First-principles data

alphaII-vanadium oxyphosphate by r2SCAN+rVV10 → mean Bader basin volume (V) 6.6 Å³, mean Bader basin volume (P) 2.7 Å³, mean Bader basin volume (O) 13.4 Å³
titanium palladium germanide TiPdGe in P-62m, +3.6% biaxial strain in the (0001) plane by HSE06 (remark: without LO-TO splitting) → highest zone-center phonon frequency 250 cm⁻¹